{"compound": "C15 NpIr2", "method": "GGA-PBEsol", "cell volume V (24 atoms) [Å³]": 413.6}
{"compound": "Cu2 Pd5 Sb1", "space_group": "I4/mmm", "method": "r²SCAN", "cell volume V [Å³]": 234.7, "number of formula units Z": 2, "volume per atom [Å³]": 14.67}
{"compound": "Na1 S1 Se1 Y1", "space_group": "Cmmm", "method": "GGA-PBEsol", "cell volume V (Z = 4) [Å³]": 373.4, "volume per atom [Å³]": 23.33}
{"compound": "TlAlAs2O6", "space_group": "R3", "method": "r2SCAN+rVV10", "unit-cell volume (hexagonal axes, Z = 3) [Å³]": 433.5}
{"compound": "SrY2O4", "space_group": "Pnma", "method": "HSE", "unit cell volume [Å³]": 408.0, "number of atoms in the cell": 28, "volume per atom [Å³]": 14.57}
{"compound": "Ni2 P1", "space_group": "P-62m", "method": "r²SCAN", "cell volume (9 atoms) [Å³]": 98.01, "volume per atom [Å³]": 10.89}
{"compound": "Sn2 Sr1 Te3", "space_group": "C2/m", "method": "GGA-PBEsol", "volume of the unit cell (Z = 2) [Å³]": 396.7, "volume per atom [Å³]": 33.06}
{"compound": "Ca1 Cs2 S1 Te1", "space_group": "Ima2", "method": "optB88-vdW", "cell volume V (20 atoms) [Å³]": 877.8, "volume per atom [Å³]": 43.89}
{"compound": "Mn1 Pt9 Y2", "space_group": "I4/mmm", "method": "GGA-PBEsol", "remark": "not the ground state", "conventional cell volume [Å³]": 771.4, "number of formula units Z": 4}
{"compound": "Ag1 Al2 Cu1 Te4", "space_group": "I-4", "method": "r²SCAN", "unit cell volume [Å³]": 464.2, "number of formula units Z": 2}
{"compound": "Al1 Cu1 Pt1 Ru2", "space_group": "I4mm", "method": "GGA-PBE", "volume of the conventional unit cell [Å³]": 137.4, "number of atoms in the cell": 10}
{"compound": "4H-Cu", "space_group": "P63/mmc", "method": "TM", "unit cell volume (4 atoms) [Å³]": 45.39, "volume per atom [Å³]": 11.35}
{"compound": "Pd3 Pt1 Te8", "space_group": "C2/m", "method": "rev-vdW-DF2", "unit-cell volume (24 atoms) [Å³]": 598.2}
{"compound": "rock-salt BaO", "space_group": "Fm-3m", "method": "r2SCAN+D3(BJ)", "unit cell volume [Å³]": 171.1, "number of formula units Z": 4}
{"compound": "Al1 Ru8 Ta3", "space_group": "R3m", "method": "r²SCAN", "unit cell volume (hexagonal axes, Z = 3) [Å³]": 546.8, "volume per atom [Å³]": 15.19}
{"compound": "W3O5Se4", "space_group": "Amm2", "method": "rev-vdW-DF2", "cell volume [Å³]": 537.1, "number of atoms in the cell": 24, "volume per atom [Å³]": 22.38}
{"compound": "Ru2CuAl", "space_group": "I-4m2", "method": "AM05", "volume of the unit cell [Å³]": 103.7, "number of formula units Z": 2, "volume per atom [Å³]": 12.96}
{"compound": "Cl9 Cr2 In3 Na1", "space_group": "C2/m", "method": "r2SCAN+U+rVV10", "volume of the unit cell [Å³]": 733.8, "number of formula units Z": 2}
{"compound": "Dy1 N4 Y3", "space_group": "Pm-3m", "method": "r²SCAN", "volume of the conventional unit cell (8 atoms) [Å³]": 117.2}
{"compound": "Ga1 In1 Mg1 O8 Zn4", "space_group": "R3m", "method": "r²SCAN", "unit cell volume (hexagonal axes, 45 atoms) [Å³]": 529.2}
{"compound": "Al3 As2 Ga1 Sb2", "space_group": "P3m1", "method": "PET-MAD-S 1.6 (machine-learned potential)", "unit cell volume (16 atoms) [Å³]": 417.4}
{"compound": "CsKRb2Mg4Sb4", "space_group": "I4mm", "method": "vdW-DF3-opt1", "unit cell volume [Å³]": 789.1, "number of atoms in the cell": 24, "volume per atom [Å³]": 32.88}
{"compound": "Au1 La1 O2 S1", "space_group": "P21", "method": "SevenNet-l3i5+D3(BJ) (machine-learned potential)", "cell volume V (Z = 2) [Å³]": 199.4}
{"compound": "Al1 Pd9 Ta2", "space_group": "P4/mmm", "method": "r²SCAN", "unit cell volume (12 atoms) [Å³]": 180.0}